{"compound": "Sr2BiTaO6", "space_group": "R-3, No. 148", "method": "optB88-vdW", "unit cell volume (hexagonal axes, Z = 3) [Å³]": 455.7}
{"compound": "CaLaCuTe3", "space_group": "P21/m", "method": "GGA-PBEsol", "volume of the unit cell (Z = 2) [Å³]": 364.2}